Simulation summary

We ran r2SCAN+rVV10 on TlAg₂PdBr₈ (P2/m) and found that its energy above the convex hull is 38 meV/atom, its cohesive energy of the solid is 2.51 eV atom⁻¹, its total density of states (TDOS) at EF is 0.23 per eV per atom, its bare linear specific-heat coefficient γb is 6.4 mJ/(mol K²), its mass per unit volume is 5.88 g/cc and its SOC-corrected formation energy is -0.421 eV atom⁻¹.

We ran r2SCAN on Y3Pt4Al7 (C2/m) and found that its energy above the convex hull is 23 meV/atom, its cohesive energy of the solid is 5.39 eV atom⁻¹, its total density of states (TDOS) at EF is 0.44 per eV per atom, its bare linear specific-heat coefficient γb is 14.4 mJ/(mol K²), its mass per unit volume is 8.04 g/cc and its SOC-corrected formation energy is -1.080 eV atom⁻¹.